Computed values

When Mn24Al5 in I-43m is calculated with PBEsol+DMFT at 600 K with a fixed double counting, paramagnetic, the DMFT spectral gap in the paramagnetic state is 0.0 eV, the DMFT instantaneous local magnetic moment is 3.064 μ_B and the local magnetic moment at long times in dynamical mean-field theory is 2.52 μ_B.
When Li3AgCl4 in R3m is calculated with WC, the lowest optical-branch frequency at the BZ center (negative for an imaginary mode) is 10.69 cm⁻¹.
When ScPSe2S2 in P-1 is calculated with r2SCAN+rVV10, the dNN(P–S) is 2.06 Å, the dNN(P–Se) is 2.17 Å and the dNN(Sc–S) is 2.64 Å.
We ran r2SCAN+rVV10 on C6H14F4HfN2O2 in C2/c and found that its energy above the ground-state hull is 142 meV per atom, its cohesion energy is 4.57 eV per atom, its D_calc is 2.52 g/cm³ and its E_form (SOC) is -0.970 eV per atom.
When EuTiO3Cl in C2/m is calculated with HSE06, the calculated smallest direct band-gap energy Eg,dir is 3.12 eV.
When BaPtP in P213 is calculated with r2SCAN, the energy below which phonons contribute half of the electrical resistivity at 77 K is 11 meV.
We ran r2SCAN+U on CsRbPuO3 in C2/c and found that its Pu spin moment magnitude (with SOC) is 3.20 μ_B and its total spin magnetization with SOC is 3.86 μB per formula unit.
We ran r2SCAN + spin-orbit coupling on holes in Bi2WO4(TeO3)2 in C2/c and found that its thermoelectric power (TEP) at room temperature with doping of 1e+18 per cubic centimetre is 578 μV/K, its thermoelectric power (TEP) at room temperature with doping of 1e+19 per cubic centimetre is 382 μV/K, its thermoelectric power (TEP) at room temperature with doping of 1e+20 per cubic centimetre is 196 μV/K and its thermoelectric power (TEP) at room temperature with doping of 1e+21 per cubic centimetre is 73 μV/K.